According to MACE-MPA-0 (machine-learned potential), Ga3Sc2AlN6 (space group P31m) has a conventional cell volume of 148.3 Å³ and a number of atoms in the cell of 12.

At the r2SCAN meta-GGA level, LaNiC2 (space group Amm2) shows a conventional cell volume of 111.2 Å³, a number of atoms in the cell of 8 and a volume per atom of 13.90 Å³.

At the r2SCAN meta-GGA level, TlInTiF6 (thallium indium titanium fluoride) (space group Cm) shows a conventional cell volume of 295.2 Å³ and a number of atoms in the cell of 18.

According to r2SCAN meta-GGA, the Mg-Pd-Cu compound MgPdCu (space group P21/m) has a conventional cell volume (Z = 16) of 685.9 Å³ and a volume per atom of 14.29 Å³.